| Crystal | Symmetry | Method | Result |
|---|---|---|---|
| SrAcOsO6 | P-31c | r2SCAN | magnetisation μ<sub>0M</sub> 0.084 T; spin polarization at E<sub>F</sub> 100 % |
| Ce3PuO8 | R-3m | r2SCAN+U | magnetisation μ<sub>0M</sub> 0.29 T |
| VRuRhGe | I-4m2 | r2SCAN | magnetisation μ<sub>0M</sub> 0.11 T; spin polarization at E<sub>F</sub> 23 % |
| Ba<sub>2</sub>Cu<sub>2</sub>NiF<sub>12</sub> | P-1, #2 | r2SCAN+U | magnetisation μ<sub>0M</sub> 0.10 T |
| Ba<sub>2</sub>EuWO<sub>6</sub> | R-3, #148 | r2SCAN | magnetisation μ<sub>0M</sub> 0.52 T; spin polarization at E<sub>F</sub> 100 % |
| Tl3ScCr2Se6 | C2/m | r2SCAN | magnetisation μ<sub>0M</sub> 0.24 T; spin polarization at E<sub>F</sub> 69 % |
| YTe | P-6m2, #187 | r2SCAN+rVV10 | magnetisation μ<sub>0M</sub> 0.17 T; spin polarization at E<sub>F</sub> -17 % |
| Cu<sub>3</sub>GaF<sub>8</sub> | C2, #5 | r2SCAN | magnetisation μ<sub>0M</sub> 0.15 T; spin polarization at E<sub>F</sub> -100 % |